Calculated properties

[HSE06 hybrid DFT] BaCo₂NbN₃ in P2₁/c, #14: net magnetic moment μ = 0.00 μB per atom
[r2SCAN+rVV10] Rb3Bi2NpTe6 in C2/m: net magnetic moment μ = 0.00 μB per atom
[r2SCAN meta-GGA] LiHo₃GeS₇ in P6₃, #173 (remark: 4f moments left out): net magnetic moment μ = 0.00 μB per atom
[DFT (PBEsol)] IrNi4 in Immm: net magnetic moment μ = 0.33 μB per atom
[r2SCAN meta-GGA] Ni₃FeSe₄ in P4̄3m, #215: net magnetic moment μ = 0.01 μB per atom
[r2SCAN meta-GGA] Ce₂ZrGeN₅ in Cmc2₁, #36: net magnetic moment μ = 0.02 μB per atom
[r2SCAN+U] HgIn₂NpI₆ in R3, #146: net magnetic moment μ = 0.00 μB per atom
[r2SCAN meta-GGA] GaNbSi₂N₄ in P6̄m2, #187: net magnetic moment μ = 0.02 μB per atom
[HSE12] MnCu₄In in P6₃mc, #186: net magnetic moment μ = 0.76 μB per atom
[r2SCAN meta-GGA] AgZn2InTe4 in I-42m: net magnetic moment μ = 0.00 μB per atom
[HSE06+D3] GeSb4Se7 in P-3m1: net magnetic moment μ = 0.00 μB per atom
[r2SCAN+rVV10] Tl₃PaSb₃S₈ in R3̄m, #166: net magnetic moment μ = 0.00 μB per atom